First-principles data

Crystal  Space group  Method  Remark  Result
RbCrCl3  C2/c  DFT (r2SCAN)  not the ground state  cell volume V (Z = 8) 1091 Å³; volume per atom 27.27 Å³
InAl2P3  P3m1  GFN1-xTB (tight binding)  -  cell volume V 138.6 Å³; number of formula units Z 1